Computed values

Compound & Space group & Method & Result \\
\hline
Sc4PtPd2Zn & C2/m, monoclinic & HSE06 & conventional cell volume 290.1 Å³; number of formula units Z 2; volume per atom 18.13 Å³ \\
Ca2HfTiO6 & P4/mbm & optB88-vdW & conventional cell volume (20 atoms) 244.5 Å³ \\
ScAlCO & P6_3mc, hexagonal & PBE & conventional cell volume (Z = 2) 94.24 Å³; volume per atom 11.78 Å³ \\
CsRbLi4Sb2 & Pmm2, orthorhombic & r2SCAN & conventional cell volume (8 atoms) 247.8 Å³; volume per atom 30.98 Å³ \\
UTl3 & Pm-3m, cubic & r2SCAN & conventional cell volume (4 atoms) 107.7 Å³; volume per atom 26.93 Å³ \\
Ir2PtNiAl2 & P4mm & LDA & conventional cell volume 77.97 Å³; number of formula units Z 1 \\
Pt5Pd3 & R-3m & optB88-vdW & conventional cell volume (hexagonal axes, Z = 3) 373.3 Å³; volume per atom 15.55 Å³ \\
Ni7Al12 & P-1, triclinic & r2SCAN & conventional cell volume (19 atoms) 247.8 Å³ \\
ZnNbF6 & P312, trigonal & r2SCAN & conventional cell volume 102.1 Å³; number of atoms in the cell 8 \\
Hf4AuGeN2 & P-6m2 & r2SCAN & conventional cell volume (Z = 1) 124.0 Å³; volume per atom 15.50 Å³ \\
Ba2Ga & I4/mmm & HSE06 & conventional cell volume 266.9 Å³; number of formula units Z 2; volume per atom 44.48 Å³ \\
Mg3Zr2O7 & Cmc21 & SevenNet-0 (machine-learned potential) & conventional cell volume (Z = 4) 563.5 Å³ \\